Calculated properties

| Compound | Space group | Case | Theory | Result |
|---|---|---|---|---|
| Zr4Ta2Si5 | C2/m | - | MACE-MPA-0 (machine-learned potential) | atomic volume 19.4 Å³/atom |
| cubic ZrTaMo2 | Fm-3m | - | optB88-vdW | atomic volume 17.6 Å³/atom |
| rhombohedral Pr2IrPt3 | R-3m | - | r²SCAN with the coupling to phonons | electronic heat capacity coefficient γel (r2SCAN functional) 20.25 mJ/(mol K²) |
| zinc-blende GaP | - | interstitial nitrogen diffusion, charge state -1 | r²SCAN | migration energy for three-dimensional diffusion 1.92 eV |